First-principles data

compound, symmetry, method, remark, net moment [μB per formula unit]
Y2NiSnSe6, P1, r2SCAN+rVV10, the magnetic order is undecided, 0.48
Mg2Nb3W5, Cmme, r²SCAN, -, 0.00
WV2S4Se2, No. 187, rev-vdW-DF2, another spin order may be lower, 1.42
Li4Mg24Zn8Hf3O40, No. 1, r²SCAN, -, 0.00
ZrAuTl, No. 216, SCAN, -, 0.00
Li5Sr2Sb4, No. 71, r2SCAN+rVV10, -, 0.00
Sb3Se2, No. 12, r2SCAN+rVV10, -, 0.00
SrIrO4, No. 60, r²SCAN, -, 0.00